Computed values

Within DFT-r2SCAN, Sm₅AgS₈ (I4̄) is found to have a unit cell volume of 610.7 Å³ and a number of atoms in the cell of 28. Ti₃Pb (Pm3̄n) was studied in MACE-MPA-0 (machine-learned potential), where its unit cell volume (8 atoms) equals 148.1 Å³ and its volume per atom equals 18.51 Å³. Within DFT-HSE06, Cd₂Be₃S₃Se₂ (R3m) is found to have a unit cell volume (hexagonal axes, Z = 3) of 584.6 Å³. LiMgCl₃ (P3̄1m) was studied in r2SCAN+rVV10, where its unit cell volume (Z = 2) equals 222.8 Å³. Within DFT-PBEsol, Cd₂ZnS₂Se (I4̄m2) is found to have a unit cell volume of 285.9 Å³, a number of formula units Z of 2 and a volume per atom of 23.83 Å³. Li2InBiTe4 (P2/m) was studied in BEEF-vdW, where its unit cell volume equals 235.0 Å³ and its number of formula units Z equals 1. Within DFT-PBEsol, Mg₃Zn₃B₂N₆ (I4mm) is found to have a unit cell volume of 290.5 Å³, a number of atoms in the cell of 28 and a volume per atom of 10.38 Å³. Within DFT (LDA), CaPtCu₂ (R3m) is found to have a unit cell volume (hexagonal axes, Z = 3) of 215.0 Å³. Within GFN1-xTB (tight binding), GeSiC (P3m1) is found to have a unit cell volume of 92.21 Å³, a number of atoms in the cell of 6 and a volume per atom of 15.37 Å³. Within DFT-PBEsol, CdGaSbSe (R3m) is found to have a unit cell volume (hexagonal axes) of 340.5 Å³ and a number of atoms in the cell of 12. Within DFT-PBEsol, VFe5Pd2 (I4/mmm) (remark: doubtful) is found to have a unit cell volume of 195.1 Å³ and a number of atoms in the cell of 16. Cr₃Pt₂Au₃ (Cmmm) was studied in r2SCAN+rVV10 (remark: not the ground state), where its unit cell volume (16 atoms) equals 253.2 Å³ and its volume per atom equals 15.82 Å³. barium zincate (P3₁21) was studied in HISS, where its unit cell volume equals 199.2 Å³, its number of atoms in the cell equals 12 and its volume per atom equals 16.60 Å³. Nb₆Cr₇ (R3̄m) was studied in DFT-r2SCAN, where its unit cell volume (hexagonal axes, Z = 3) equals 571.4 Å³ and its volume per atom equals 14.65 Å³. Cd₄Bi₆O₁₃ (Amm2) was studied in DFT-r2SCAN, where its unit cell volume equals 733.7 Å³ and its number of atoms in the cell equals 46. Within DFT-r2SCAN, In₂Ga₂Sb₃As (R3m) is found to have a unit cell volume (hexagonal axes, 24 atoms) of 732.2 Å³ and a volume per atom of 30.51 Å³.